Computed values

| crystal | symmetry | method | states at the Fermi level [per eV per atom] |
|---|---|---|---|
| MgAu$_4$Bi$_5$ | C2/m | r2SCAN+rVV10 | 0.31 |
| SrRuZn$_2$Ga | P4/mmm | r2SCAN | 0.32 |
| Ti$_3$Pt$_4$Cu | Pmma | r2SCAN | 0.44 |
| La$_6$InGa$_5$ | Immm | r2SCAN | 0.43 |